Calculated properties

| crystal | space group | case | theory | result |
|---|---|---|---|---|
| HfZrN2 | P-6m2 | Ta substituting for Hf, 12.5% Ta | HSE06 hybrid DFT | electronic DOS in a window of about ±0.4 eV centered on the Fermi energy 0.205 states/eV per atom |
| V4C2SnGe | P-3m1, No. 164 | superlattice period 2 + 2 | HSE06 hybrid DFT | electronic DOS in a window of about ±0.4 eV centered on the Fermi energy 0.492 states/eV per atom |
| NiGe2 | Pnnm, No. 58 | - | MS-PBEl | electronic DOS in a window of about ±0.4 eV centered on the Fermi energy 0.376 states/eV per atom |
| Ta2CN | P-6m2, No. 187 | Si-on-C substitution, 1 of 8 replaced | HSEsol | electronic DOS in a window of about ±0.4 eV centered on the Fermi energy 0.432 states/eV per atom |
| Cr2Ni13 | P-1, No. 2 | - | r2SCAN meta-GGA | electronic DOS in a window of about ±0.4 eV centered on the Fermi energy 1.499 states/eV per atom |
| HfZr3Se6Te2 | P3m1 | Cl substituting for Se (site 2 of 6), 1 in 24 | SCAN+rVV10 | electronic DOS in a window of about ±0.4 eV centered on the Fermi energy 0.233 states/eV per atom |
| ZrWMo2S8 | P-6m2, No. 187 | Re-on-Mo substitution, 1 of 6 replaced | r2SCAN meta-GGA | electronic DOS in a window of about ±0.4 eV centered on the Fermi energy 0.253 states/eV per atom |
| TiCu9In2 | C2/m, No. 12 | neutral Cu-on-In antisite, 36-atom host supercell | r2SCAN+rVV10 | electronic DOS in a window of about ±0.4 eV centered on the Fermi energy 0.506 states/eV per atom |
| Ca2Al4SnGe | Cmmm | - | HSEsol | electronic DOS in a window of about ±0.4 eV centered on the Fermi energy 0.349 states/eV per atom |
| Hf2IrAl3 | R-3m, No. 166 | neutral Hf vacancy, 24-atom host supercell | mTASK | electronic DOS in a window of about ±0.4 eV centered on the Fermi energy 0.518 states/eV per atom |
| Y6As2Sb3Bi | C2/m, No. 12 | -1% biaxial strain parallel to (001) | DFT (PBEsol) | electronic DOS in a window of about ±0.4 eV centered on the Fermi energy 0.169 states/eV per atom; elastic strain energy 2.163 meV atom⁻¹; average in-plane stress (σxx + σyy)/2 (tensile > 0) -1.240 GPa |
| NbPtGe | Pnma | - | r2SCAN+SOC | electronic DOS in a window of about ±0.4 eV centered on the Fermi energy 0.557 states/eV per atom |
| PdNi7Ge2Si6 | Pm, No. 6 | neutral Ni vacancy (next to 4 Ni and 6 Si), 32-atom host supercell | r2SCAN meta-GGA | electronic DOS in a window of about ±0.4 eV centered on the Fermi energy 0.300 states/eV per atom |
| alpha-Ta3Ge | - | +3% biaxial strain parallel to (001) | r2SCAN meta-GGA | electronic DOS in a window of about ±0.4 eV centered on the Fermi energy 0.615 states/eV per atom; elastic strain energy 36.32 meV atom⁻¹; average in-plane stress (σxx + σyy)/2 (tensile > 0) 10.87 GPa |
| Ba3MgY3Se8 | R-3m, No. 166 | neutral Y vacancy, 30-atom host supercell | v2-sregTM | electronic DOS in a window of about ±0.4 eV centered on the Fermi energy 0.312 states/eV per atom |
| SnGe3Si | Cm, No. 8 | neutral Ge vacancy (next to 3 Si and 1 Sn), 30-atom host supercell | HSE06 hybrid DFT | electronic DOS in a window of about ±0.4 eV centered on the Fermi energy 0.174 states/eV per atom |